When ordered PbSe0.5Te0.5 (space group P-3m1) is calculated with r²SCAN+rVV10+SOC, the unit-cell volume (8 atoms) is 309.7 Å³.